DFT results

| Formula | Space group | Theory | Remark | Result |
|---|---|---|---|---|
| LaCo2Ga2B | P4/mmm | GGA-PBEsol | - | unit cell volume 88.11 Å³; number of formula units Z 1; volume per atom 14.68 Å³ |
| H3PO3 | Pna2_1 | r²SCAN+rVV10 | - | unit cell volume (Z = 8) 555.5 Å³; volume per atom 9.920 Å³ |
| Eu2InBi5 | I4/mmm | PET-OMat-S (machine-learned potential) | not the ground state | unit cell volume (Z = 2) 499.3 Å³ |
| YInTi2O7 | Imma | r²SCAN | - | unit cell volume 503.7 Å³; number of atoms in the cell 44; volume per atom 11.45 Å³ |
| lithium metagermanate | Cmc2_1 | r²SCAN+rVV10 | - | unit cell volume 250.3 Å³; number of formula units Z 4 |
| trinickel disulphide | Pc | r²SCAN | - | unit cell volume 131.7 Å³; number of formula units Z 2 |
| PtAgBi2 | P-3m1 | PET-OMat-S (machine-learned potential) | - | unit cell volume 101.3 Å³; number of atoms in the cell 4 |
| Zr2HfN | P6_3/mmc | GGA-PBEsol | - | unit cell volume (Z = 2) 138.9 Å³ |
| In5AlP4Sb2 | P3m1 | GGA-PBEsol | - | unit cell volume (Z = 1) 328.1 Å³ |
| TaSi3C4 | Amm2 | GGA-PBEsol | - | unit cell volume 181.6 Å³; number of formula units Z 2 |
| Hg2AsI | R3m | LDA | - | unit cell volume (hexagonal axes) 380.6 Å³; number of formula units Z 3 |
| In4BPSb4 | R3m | GGA-PBEsol | - | unit cell volume (hexagonal axes) 898.4 Å³; number of atoms in the cell 30 |
| ZrNi4Ga | F-43m | r²SCAN | - | unit cell volume 304.9 Å³; number of formula units Z 4 |
| monoclinic Ba2BiTaO6 | - | r²SCAN | - | unit cell volume (Z = 2) 316.1 Å³ |
| OsGe | P213 | r²SCAN | - | unit cell volume 117.9 Å³; number of atoms in the cell 8 |
| TlRbBi2S4 | C2 | GGA-PBEsol | - | unit cell volume (16 atoms) 474.5 Å³ |
| Pb4Hg2Se4TeS | Cm | GGA-PBEsol | - | unit cell volume 789.7 Å³; number of atoms in the cell 24 |
| NaYbS2 | R-3m | GGA-PBE | - | unit cell volume (hexagonal axes) 270.7 Å³; number of atoms in the cell 12 |
| VPt3 | Pm-3m | r²SCAN | - | unit cell volume 59.28 Å³; number of formula units Z 1 |
| AgLiTa2S6 | Cmmm | GGA-PBEsol | - | unit cell volume 387.8 Å³; number of formula units Z 2; volume per atom 19.39 Å³ |
| ZrScInC | P-6m2 | GGA-PBEsol | - | unit cell volume 142.9 Å³; number of formula units Z 2 |
| Mg3Pd4Hg2 | P-3m1 | GGA-PBEsol | - | unit cell volume (9 atoms) 149.2 Å³ |
| Mn4B3N | P-6m2 | r²SCAN | - | unit cell volume 66.64 Å³; number of formula units Z 1 |
| Sr2PdCuAs2 | P-6m2 | r²SCAN | - | unit cell volume (6 atoms) 138.5 Å³ |